Calculated properties

Formula; Symmetry; System; Method; Remark; Result
La3Ni2Zn7; R-3m, rhombohedral; -; r²SCAN; -; "Fermi-level DOS projected onto La 5d orbitals (per eV per La atom) 0.78; Fermi-level DOS projected onto La 4f orbitals (per eV per La atom) 0.11; Fermi-level DOS projected onto Ni 3d orbitals (per eV per Ni atom) 0.47; Fermi-level DOS projected onto Zn 3d orbitals (per eV per Zn atom) 0.009"
Sc3Ga; -; (10-10) film, about 11 Å thick, with Ti for the outermost Sc; PBEsol+DMFT; -; calculated bandgap 0.00 eV
In2GeS; I-42d, tetragonal; -; r²SCAN; -; "density ρ 4.99 g/cm³; E_coh per atom 3.25 eV atom⁻¹"
GaAlTe3; R3c; -; LDA; -; E_form -0.23 eV atom⁻¹
Er2P3N7; P-42_1m, tetragonal; -; HSE; 4f levels left out; calculated minimum vertical gap between the valence and conduction bands 5.27 eV
ScPdZnSn; F-43m; -; HSE; -; "density of states N(E) averaged over approximately E_F ± 0.2 eV 0.387 states/eV per atom; mean Fermi velocity ⟨v_F⟩ 7.210 10⁵ m/s; arithmetic mean of the Voigt and Reuss shear moduli 20.02 GPa; Young's modulus (Voigt–Reuss–Hill average) 56.33 GPa; elastic stiffness coefficient c11 107.2 GPa; elastic stiffness coefficient c12 98.28 GPa"
orthorhombic SiP; Cmc21; at 300 K; r²SCAN+rVV10; -; "upper cut-off frequency enclosing 50% of the integrated spectral thermal conductivity κ(ω) 71 cm⁻¹; upper cut-off frequency enclosing 90% of the integrated spectral thermal conductivity κ(ω) 184 cm⁻¹"
AlPGeS; P3m1, trigonal; -; r²SCAN+D3(BJ); -; V/N 21.9 Å³/atom
Hf3Pt12Sn; P4/mmm; -; r²SCAN; -; "principal EFG component V_zz at the Sn site 2.75 ×10²¹ V/m²; Sn quadrupolar asymmetry parameter η_Q 0.00"
Ba3In2MoO9; P-3m1, trigonal; -; r²SCAN; -; total (electronic + ionic) dielectric constant 37.4
VIr8; -; slab cut parallel to the (110) plane, ≈11-Å-thick layer, film plane {100} in the underlying cubic frame, outermost Ir exchanged for Co; HSE; -; largest atomic spin magnetic moment 2.377 μ_B
ScMo5; Cmmm, orthorhombic; -; r²SCAN; -; "principal EFG component V_zz at the Sc site 1.11 ×10²¹ V/m²; Sc quadrupolar asymmetry parameter η_Q 0.45; unsigned quadrupole coupling constant (QCC) of Sc 5.91 MHz; highest-frequency Sc NQR line 1.24 MHz"